Computed values

r2SCAN and r2SCAN+rVV10 gives Al5Sb3Se3 (Pmm2) a largest component of the Pockels tensor of 1.92 pm/V, a largest EO figure of merit n³r of 39.7 pm/V and a largest n³r divided by the dielectric constant along the field of 3.99 pm/V.

r²SCAN gives Zn2BeO3 (Imm2) a largest component of the Pockels tensor of 2.82 pm/V, a largest EO figure of merit n³r of 20.5 pm/V and a largest n³r divided by the dielectric constant along the field of 2.17 pm/V.

r²SCAN predicts that Zn3MoN4 (Pmn21) has a largest component of the Pockels tensor of 1.95 pm/V, a largest EO figure of merit n³r of 38.0 pm/V and a largest n³r divided by the dielectric constant along the field of 2.75 pm/V.

r²SCAN predicts that ZnGaAlS4 (I-4) has a largest component of the Pockels tensor of 2.34 pm/V, a largest EO figure of merit n³r of 26.9 pm/V and a largest n³r divided by the dielectric constant along the field of 3.39 pm/V.

r2SCAN and r2SCAN+rVV10 gives ordered Mg0.4Cd0.2Zn0.4Se (Imm2) a largest component of the Pockels tensor of 2.51 pm/V, a largest EO figure of merit n³r of 32.1 pm/V and a largest n³r divided by the dielectric constant along the field of 3.83 pm/V.

r²SCAN gives ordered PbZr0.6Ti0.4O3 (Cm) a largest component of the Pockels tensor of 18.6 pm/V, a largest EO figure of merit n³r of 261 pm/V and a largest n³r divided by the dielectric constant along the field of 6.44 pm/V.

r2SCAN and r2SCAN+rVV10 predicts that BaAu2SnSe3S (P1) has a largest component of the Pockels tensor of 6.39 pm/V, a largest EO figure of merit n³r of 123 pm/V and a largest n³r divided by the dielectric constant along the field of 8.27 pm/V.

r²SCAN gives niocalite (Ca7NbSi4O17F) a largest component of the Pockels tensor of 1.87 pm/V, a largest EO figure of merit n³r of 9.68 pm/V and a largest n³r divided by the dielectric constant along the field of 0.73 pm/V.

r2SCAN and r2SCAN+rVV10 predicts that K2Se2 (P-62m) has a largest component of the Pockels tensor of 0.06 pm/V, a largest EO figure of merit n³r of 0.29 pm/V and a largest n³r divided by the dielectric constant along the field of 0.06 pm/V.

r²SCAN gives Mg2InSbN4 (Pmn21) a largest component of the Pockels tensor of 1.99 pm/V, a largest EO figure of merit n³r of 26.4 pm/V and a largest n³r divided by the dielectric constant along the field of 2.54 pm/V.

r²SCAN predicts that BaPtO3 (P63mc) has a largest component of the Pockels tensor of 1.26 pm/V, a largest EO figure of merit n³r of 17.6 pm/V and a largest n³r divided by the dielectric constant along the field of 1.13 pm/V.